Crystal, Space group, Method, Remark, B/G, Compressional wave velocity [km/s], Transverse elastic wave velocity vt [km/s], Average sound velocity [km/s], Debye characteristic temperature [K], "κph,min [W/mK]"
Mg2Co12P7, P-6, r²SCAN, "metallic, and in good metals electrons carry most of the heat", 2.22, 6.90, 3.67, 4.10, 545, 1.6
CaZrBi intermetallic, No. 129, r2SCAN+rVV10, "metallic, and in good metals electrons carry most of the heat", 1.70, 3.98, 2.28, 2.54, 250, 0.52
Li4TeO5, No. 2, r²SCAN, -, 1.40, 6.16, 3.72, 4.12, 587, 1.7
Ni4Pt4Ga intermetallic, No. 139, r²SCAN, "metallic, and in good metals electrons carry most of the heat", 2.51, 4.77, 2.43, 2.73, 345, 0.97
YMg5 intermetallic, No. 123, r²SCAN, "metallic, and in good metals electrons carry most of the heat", 1.55, 5.60, 3.30, 3.66, 377, 0.81
strontium gallium nitride (Sr8Ga3N8), No. 12, r²SCAN, "metallic, and in good metals electrons carry most of the heat", 1.68, 4.83, 2.78, 3.09, 342, 0.80
C12H8CdN10S2, Aea2, r2SCAN+rVV10, -, 1.94, 3.62, 2.00, 2.23, 288, 0.80
ZrOS (zirconium oxide sulfide), No. 198, r²SCAN, -, 2.45, 6.68, 3.44, 3.85, 459, 1.2